DFT results

| Crystal | Space group | System | observed | Method | Remark | Result |
|---|---|---|---|---|---|---|
| NaMgHgSbTe | P3m1 | - | - | r2SCAN+rVV10 | - | modulus of elasticity in shear 16 GPa; Young modulus 41 GPa |
| Ca₂Mg | P4/mmm | - | - | DFT (r2SCAN) | - | V_zz at the Mg nucleus 0.06 ×10²¹ V/m²; Mg-site field-gradient asymmetry parameter 0.00; modulus of the magnesium nuclear quadrupole coupling e²Qq/h 0.276 MHz; position of the highest-frequency peak in the magnesium NQR spectrum 0.083 MHz |
| cubic PTO | Pm-3m | - | PbTiO3 (P4mm): density = 7.9 g/cm³ (single crystal) | r2SCAN+rVV10 | - | calculated density 8.33 g/cm3; E_hull (compound itself excluded from the hull) 19 meV atom⁻¹; E_coh per atom 5.90 eV/atom |
| aluminium sulfide | C2/m | - | - | DFT (r2SCAN) | - | mean Bader basin volume V_Bader of Al 5.0 Å^3; mean Bader basin volume V_Bader of S 28.1 Å^3 |
| MnGeF₆ | P-1 | - | - | PET-OMat-S (machine-learned potential) | - | volume 13.9 Å³ per atom |
| La₆YRh₄ | P1 | - | - | DFT (r2SCAN) | - | Drude plasma frequency 1.74 eV; square root of the mean-square Fermi velocity 1.99 ×10⁵ m/s; figure of merit ρ_0λ 34.6 ×10⁻¹⁶ Ω m²; smallest principal plasma frequency 1.58 eV; maximum plasma frequency 1.92 eV; ρλ product along the best axis 29.5 ×10⁻¹⁶ Ω m² |
| non-crystalline Si₅₄B₄₆ (2.267 g/cc) | - | - | - | r2SCAN+rVV10 | a learned potential made the glass | Young modulus 143.316 GPa; mean number of nearest neighbours 4.723; bond length (mean) 2.065 Å; energy of formation ΔE_f 0.300 eV/atom; hydrostatic pressure P -4.023 GPa |
| Rb₅PdAs₂ | P6₃/mmc | - | - | r2SCAN+rVV10 | - | volume 36.9 Å³ per atom |
| FrCrV₂O₇ | P2/c | - | - | r2SCAN+U | - | energy above hull (E_hull) 15 meV atom⁻¹; calculated density 5.38 g/cm3; ΔE_f with SOC -2.371 eV/atom |
| KPr(SO₄)₂ | P-1 | - | - | hybrid DFT (HSE06) | - | high-frequency relative permittivity 2.66; index of refraction (n) 1.63; birefringence 0.073; below-gap reflectance 0.058; high-frequency polarizability α_∞ 13.6 Å³ per formula unit |
| Bi₂GeSe₄ | R3m | - | - | r2SCAN+rVV10 and r2SCAN | - | k²_max (thickness-shear mode) 5.5 %; max. e31,f (clamped film) 0.76 C/m2; maximum thin-film energy harvesting figure of merit 1.3 GPa |
| La₂MgPd₄Ga₃ | P-4m2 | - | - | DFT (r2SCAN) | - | modulus of the magnesium nuclear quadrupole coupling e²Qq/h 2.37 MHz; position of the highest-frequency peak in the magnesium NQR spectrum 0.710 MHz |
| Mg₂Pd₉Sb | P4/mmm | - | - | DFT (r2SCAN) | - | formation enthalpy -0.44 eV/atom |
| lead cobalt tungstate | C2/m | - | - | r2SCAN+U shifted to the HSE06 gap | - | optical absorption edge at 1 μm⁻¹ (direct transitions only) 3.47 eV; calculated onset energy in excess of the band gap E_g 0.53 eV; optical absorption edge at 10 μm⁻¹ (direct transitions only) 3.75 eV; 589 nm absorption coefficient due to k-conserving transitions 0.00 per μm; η_max of an ideal 0.5 μm thick solar cell (direct transitions only) 1.4 % |
| PtSeS/WSeS vdW heterojunction | - | - | - | r2SCAN+rVV10 | - | binding energy per unit area 16.15 meV/Å^2; vdW gap width 3.337 Å; interface dipole potential step 0.069 eV |
| Cs₂ZnSnTe₃Se | Cm | - | - | DFT (PBEsol) | - | volume 35.4 Å³ per atom |
| TlNpBr₄ | C2/c | - | - | r2SCAN+rVV10 | - | exfoliation energy 10.9 meV/Å^2; exfoliation energy per atom 69 meV atom⁻¹; ionisation energy I of the free-standing layer 5.61 eV |
| Ca2FeGaO5 | Pnma | - | - | r2SCAN+U | - | compression modulus 140 GPa |
| Cu₃NbSe₃S | R3m | hole-type charge carriers | - | HSE06 with spin–orbit coupling | - | (S²σ/τ)_max at T = 300 K 12 ×10¹⁰ W/(m K² s); (S²σ/τ)_max at T = 600 K 34 ×10¹⁰ W/(m K² s); (S²σ/τ)_max at T = 900 K 51 ×10¹⁰ W/(m K² s) |
| PdZr6Cl15 | Im-3m | - | - | r2SCAN+rVV10 | - | formation enthalpy -1.97 eV/atom |
| Nb₂RhCu₃Al₂ | P3m1 | - | - | DFT-LDA | - | mean density of states in a window of roughly ±0.2 eV centred on E_F 0.468 states/eV per atom |
| Li₂CrVSe₄ | P2/m | - | - | DFT (r2SCAN) | - | calculated full band gap of the gapped spin channel 1.25 eV |
| Na₂Cu₂ZrS₄ | C2/m | Nb on the Zr site, growth conditions most conducive to defect formation | - | r2SCAN with HSE06 band edges | - | formation energy at the VBM for charge state +1 0.42 eV; formation energy at the VBM for charge state 0 0.65 eV; formation energy at the VBM for charge state -1 1.60 eV |
| Cd3ZnSe4 | P-43m | holes | - | r2SCAN with spin–orbit coupling | - | Seebeck coefficient α for a doping density of 1e+18/cm³ at 300 K 519 μV K⁻¹; Seebeck coefficient α for a doping density of 1e+19/cm³ at 300 K 323 μV K⁻¹; Seebeck coefficient α for a doping density of 1e+20/cm³ at 300 K 146 μV K⁻¹; Seebeck coefficient α for a doping density of 1e+21/cm³ at 300 K 49 μV K⁻¹ |
| (010) AuAl surface | Pnma | film 5.3 angstroms in thickness | - | LDA+SOC | - | mean density of states in a window of roughly ±0.2 eV centred on E_F 0.316 states/eV per atom |
| LaNiAgSn₂ | P4/nmm | - | - | DFT (r2SCAN) | - | elastic stiffness C11 148 GPa; elastic stiffness C12 43.5 GPa; elastic stiffness C13 73.1 GPa; elastic stiffness C33 124 GPa; elastic stiffness C44 43.0 GPa; elastic stiffness C66 37.4 GPa |
| TlNpMoO₆ | P-31c | - | - | r2SCAN+U | - | volume 17.4 Å³ per atom |
| LaMnNiSi₂ | P4/nmm | - | - | DFT (r2SCAN) | - | volume 17.4 Å³ per atom |
| Pd2Bi | I4/mmm | - | - | DFT (r2SCAN) | - | unscreened intraband plasma energy 6.82 eV; lowest plasmon frequency 15.21 eV; −ε_1/ε_2 at 633 nm 0.21; total solar absorptance of an opaque surface 36 %; visible light transmission (VLT) through a 10 nm film 28 %; hyperbolic spectral bandwidth Δ(ħω) 0.00 eV |
| C₇H₁₆ClN₃SSn | P-1 | 119Sn Mössbauer resonance | - | r2SCAN+rVV10 | - | Sn IS vs. CaSnO₃ or SnO₂ 1.36 mm/s; quadrupolar splitting for Sn 3.17 mm/s; V_zz at the Sn nucleus -36.2 ×10²¹ V/m²; Sn-site field-gradient asymmetry parameter 0.60 |
| In₃Ga₃P₅As | P3m1 | under uniaxial strain of +2% in the [1-100] direction | - | DFT (r2SCAN) | - | unit-cell parameter a 4.094 Å; unit cell dimension c 19.79 Å; calculated density 4.590 g/cm3; nearest-neighbor distance averaged over all atoms 2.428 Å; d_min(P–first shell) 2.354 Å; maximum first-shell P–neighbour separation r_max 2.557 Å |
| La₁₁Ag₄Al₉ | Cmmm | - | - | DFT (r2SCAN) | - | La 5d orbital occupancy per atom 2.3; DOS-weighted average of E − E_F over occupied La 5d states -1.88 eV; La 4f orbital occupancy per atom 0.2; DOS-weighted average of E − E_F over occupied La 4f states -1.18 eV; Ag 4d orbital occupancy per atom 9.6; DOS-weighted average of E − E_F over occupied Ag 4d states -5.64 eV |